compound; space group; method; remark; total magnetic moment [μB per formula unit]
Ti5MoSn2; P-4m2; PBEsol; -; 0.00
ZrSn24Ge7O40; P1; r2SCANh; -; 0.00
Ca5MgB2N6; Pmm2; r²SCAN; -; 0.00
Sc2TeSe2; R-3m; r2SCAN+rVV10; -; 0.00
V12Pt3Ga; Pmmm; r²SCAN; -; 0.00
Y2CrCoO6; P-6m2; PBEsol; another spin order may be lower; 4.63
tetragonal Heusler Rh2FeSn; -; PBE0; -; 4.2
Ba3CdCrO6; R-3c; PBE+U; -; 0.00